Calculated properties

HSE06 hybrid DFT predicts that antisite oxygen on the fluorine sublattice in orthorhombic YOF (yttrium oxide fluoride) (Pnma) has a (0/-) CTL above the VBM of 1.36 eV and a (0/-) CTL below the CBM of 5.29 eV.